Calculated properties

formula	space group	case	functional	remark	result	experimental value
(001) Nb2Ir2InSb surface	I-42d	outermost layer Nb2InSb, subsurface 2 Ir, from the bulk band edges	r2SCAN	-	valence band maximum below the vacuum level 4.42 eV	-
1T-NbTe2	-	-	PBEsol+DMFT	-	largest screened d-shell local moment in the paramagnetic phase 0.216 μ_B; largest instantaneous d-shell moment m_inst 1.784 μ_B; quasiparticle mass renormalization 1.164	-
MnS6Br2	C2/m	-	r2SCAN+rVV10	-	formation energy per atom -0.36 eV/atom	-
NaPbYO3	P21/m	-	r2SCAN+rVV10	-	calculated VBM–CBM gap 2.82 eV	-
monolayer PtTe2 contacted by Sc(0001)	-	-	r2SCAN+rVV10	the sheet didn't stay whole	work of separation without relaxation 2.17 J/m²; interlayer spacing at the contact 2.35 Å; contact work function 3.72 eV; vacuum-level shift ΔE_vac upon sheet adsorption 0.908 eV	-
NaSrBr2Cl	Cmcm	-	r2SCAN+rVV10	-	electric field gradient Vzz at Cl -1.63 ×10²¹ V/m²; Cl-site field-gradient asymmetry parameter 1; magnitude of e²qQ/h at the Cl site 3.21 MHz; highest-frequency Cl NQR line 1.85 MHz	-
m-HfO2	-	Ta–Ba complex (Ta(Hf)–Ba(Hf))	HSE06	-	metastable (0/1-) thermodynamic transition level above the valence band edge 1.32 eV; metastable (0/1-) thermodynamic transition level below the conduction band edge 4.37 eV	-
V2O5(001) on a TlBiS2(0001) substrate	-	-	r2SCAN+rVV10 with HSE06 band edges	-	ΔEv (film relative to the substrate) -2.73 eV	-
V12Pt3Al	Pmmm	-	r2SCAN	-	B 200 GPa	-
Co3Ni	I4/mmm	-	LDA	-	total magnetic moment per atom 1.36 μ_B/atom	-
KAuSe	Cmcm	Au vacancy, in the growth that favours it most	r2SCAN+rVV10 with HSE06 band edges	-	defect formation energy at the valence band maximum (q = +1) 0.47 eV; defect formation energy at the valence band maximum (q = 0) 0.84 eV; defect formation energy at the valence band maximum (q = -1) 1.37 eV	-
Mo6AlGe	Pm-3	-	r2SCAN	-	plasma energy ħω_p 5.1 eV; rms Fermi velocity 0.53 ×10⁶ m/s; logarithmic average phonon frequency ω_log 23 meV; α²F(ω)/ω-weighted RMS phonon energy 25 meV; product λ⟨ω²⟩ of electron-phonon coupling strength and mean-square phonon energy 300 meV²; median phonon energy weighted by α²F(ω)/ω 23 meV	-
ZrScP4	P6/mmm	-	r2SCAN	-	DOS near EF (about ±0.2 eV) 0.489 states/eV per atom	-
leonardsenite (MgAlF5·2H2O)	-	-	r2SCAN	-	high-frequency relative permittivity 1.97; ε_ionic 3.13; real part of the refractive index 1.41; optical anisotropy Δn 0.032; reflectance R (hν < Eg) 0.028; electronic polarisability 6.97 Å³ per formula unit	-
Tl2Pt5S6	P21/c	-	r2SCAN	-	electron m* at 7° relative to the a axis 0.55 m₀; me* along b 0.83 m₀; electron effective mass along a direction 7° from the reciprocal axis c* 2.8 m₀	-
YFeIr	Imma	-	HSE06	-	calculated VBM–CBM gap 0.00 eV	-
LaMnO3	C2/c	-	HSE06	-	size of the largest magnetic moment inside any manganese atomic sphere 3.44 μ_B	LaMnO3 (orthorhombic, Pnma): ordered moment 3.7 μB (for Mn, 4.2 K)
BaBiO2(NO3)	Cm	electrons	r2SCAN + SOC	-	S (900 K, doping 1e+18 cm⁻³) -754 uV/K; S (900 K, doping 1e+19 cm⁻³) -556 uV/K; S (900 K, doping 1e+20 cm⁻³) -357 uV/K; S (900 K, doping 1e+21 cm⁻³) -155 uV/K	-
C10H14CuIS2	C2/m	electrons	r2SCAN + SOC	-	maximum S²σ/τ at 300 K 5.3 ×10¹⁰ W/(m K² s); maximum S²σ/τ at 600 K 5.4 ×10¹⁰ W/(m K² s)	-
AgCuGa2Se4	I-4	-	r2SCAN	-	fixed-lattice dE_CBM/dT at 300 K -0.07 meV/K; fixed-lattice zero-point renormalisation of the conduction band edge -15 meV; phonon-induced CBM shift at T = 300 K in a fixed cell -28 meV	-
Pb3Sb8S15	C2/c	-	r2SCAN+rVV10	-	energy spacing of the two uppermost valence bands 0.00 eV	-
(10-10) Rb3Sb2Br9 surface	P-3m1	outermost layer 2 Br, subsurface RbSbBr, 2 Br and RbSbBr, from the bulk band edges	r2SCAN+rVV10	-	valence band maximum below the vacuum level 5.49 eV	-
Co4Cu3	I4/mmm	uniaxial [100] strain of -3%	PBEsol	-	calculated VBM–CBM gap 0.00 eV	-
SnAt2	R-3m	cell parameters taken from PbAt2	HSE06	-	calculated minimum direct energy gap 1.649 eV	-
nitratine (NaNO3)	R-3c	-	r2SCAN	-	highest polar longitudinal optical phonon frequency 1487 1/cm	-
Ba3ZrSn2O9	P-3m1	electrons	r2SCAN + SOC	-	maximum S²σ/τ at 300 K 2.5 ×10¹⁰ W/(m K² s); maximum S²σ/τ at 600 K 6.8 ×10¹⁰ W/(m K² s); maximum S²σ/τ at 900 K 12 ×10¹⁰ W/(m K² s)	-
TiPTe	Immm	-	r2SCAN	-	reflectance trough wavelength 740 nm; reflectivity at the dip 46 %	-
HfSnO3	R3m	-	r2SCAN	-	rigidity modulus 56 GPa; Young's modulus of elasticity 147 GPa	-
Sr3Ga2O6	I4/mmm	Na on Sr's site	r2SCAN, against HSE06's band edges	-	ionization energy of the deepest defect level, measured from the nearer band edge 0.59 eV; acceptor level above the VBM 0.59 eV	-
Er2Mn12P7	P-6	-	r2SCAN	-	total magnetic moment without the 4f contribution 0.00 μB per formula unit	-
Cd2Hg2SeTe3	P-4m2	Ag dopant on a Hg site, site fraction 1/8	r2SCAN	-	a-axis length 4.536 Å; lattice constant c 12.97 Å; average of the 4 shortest interatomic distances from the doping site 2.756 Å; relative change in volume per atom -0.932 %	-
TlGa4AlP6	P3m1	-	HISS	-	lowest optical phonon frequency at Γ (imaginary shown as negative) 39.38 1/cm	-